Simulation summary

rhombohedral BaAg₂Sn [R3̄m] by r2SCAN => L* 78, CIELAB a* (+ red, − green) 7, CIELAB b* 10, chroma in the CIE L*a*b* colour space 13
monoclinic SrSbAs [Pm] by r2SCAN+rVV10 => L* 69, CIELAB a* (+ red, − green) 4, CIELAB b* -5, chroma in the CIE L*a*b* colour space 6
monoclinic Mg₅Ni [C2/m] by r2SCAN => L* 90, CIELAB a* (+ red, − green) -2, CIELAB b* -1, chroma in the CIE L*a*b* colour space 2
cubic Cu₅Zn₈ [I4̄3m] by r2SCAN => L* 85, CIELAB a* (+ red, − green) 4, CIELAB b* 1, chroma in the CIE L*a*b* colour space 4